Calculated properties

Ba2LaZrO6 in C2/m (at 8 GPa) was studied in r²SCAN, where its wavenumber of the lowest-lying optical phonon at the Brillouin zone centre (negative if imaginary) equals 73.18 cm^-1.